DFT results

formula; functional; interfacial energy per unit area (γ_int) [J/m^2]
TiC on a diamond(110) substrate; r²SCAN; 4.62